{"formula": "monoclinic Cs4IrO4", "sg": "No. 12", "xc": "HSEsol", "remark": "doubtful: the run may have ended in a false, metastable or unconverged electronic or spin state; other calculations of this phase find no net moment", "total spin moment [μB/formula unit]": 1.00}
{"formula": "tetragonal MnO6Pb2Ti", "sg": "No. 123", "xc": "PBE+rVV10L", "remark": "another spin order may be lower", "total spin moment per formula unit [μB]": 3.01}
{"formula": "PbSb2O6-type strontium metaantimonate", "sg": "No. 162", "xc": "DFT-HSE06", "magnetic moment [μB/formula unit]": 0.00}
{"formula": "trigonal AlCoCu", "sg": "No. 156", "xc": "DFT (LDA)", "remark": "another spin order may be lower", "magnetic moment per formula unit [μB]": 0.74}
{"formula": "rhombohedral barium hexafluorogermanate (BaGeF6)", "sg": "No. 166", "xc": "DFT-r2SCAN", "net magnetic moment per formula unit [μB]": 0.00}
{"formula": "In4SeS5", "sg": "P3m1", "xc": "r2SCAN+rVV10", "magnetic moment [μB per formula unit]": 0.00}
{"formula": "orthorhombic CoFe", "sg": "No. 65", "xc": "DFT (LDA)", "magnetic moment [μB/formula unit]": 4.45}
{"formula": "monoclinic technetium tetrachloride (TcCl4)", "sg": "No. 13", "xc": "r2SCAN+rVV10", "magnetic moment [μB/formula unit]": 0.00}